When rhombohedral Na₄Sc₃CrTe₈ (R3̄m, #166) is calculated with r2SCAN+rVV10, the centre of gravity of the occupied Te 5p states with respect to the top of the valence band is -2.37 eV.

We ran PBEsol on tetragonal Au₂GaAsSe₄ (I4̄, #82) and found that its strong optical absorption onset E_onset at 10 μm⁻¹ is 0.990 eV, its reflectance R at λ = 589 nm is 41.63 %, its optical constant n at 589 nm is 2.864, its optical constant k at λ = 589 nm is 2.167, its optical constant n at 193 nm is 1.798 and its optical constant k at λ = 193 nm is 2.035.

When holes in Pm2O3 (P-3m1) is calculated with HSE06, the Seebeck coefficient S at T = 600 K and doping concentration 1e+18 cm⁻³ is 779 uV/K, the Seebeck coefficient S at T = 600 K and doping concentration 1e+19 cm⁻³ is 581 uV/K, the Seebeck coefficient S at T = 600 K and doping concentration 1e+20 cm⁻³ is 389 uV/K and the Seebeck coefficient S at T = 600 K and doping concentration 1e+21 cm⁻³ is 224 uV/K.

When hexagonal Bi₂O₃ (P6₃, #173) is calculated with r2SCAN, the E_form is -1.2 eV atom⁻¹. As measured, Bi2O3 (P21/c) has a formation enthalpy of -570.7 kJ/mol (298 K).